DFT results

Formula, Theory, Remark, Vibrational entropy (300 K) [k_B per atom], Zero point energy E_ZP [meV atom⁻¹]
amorphous Mg50Al40Si10 oxide, r²SCAN+rVV10, a learned potential made the glass, 1.77, 85.0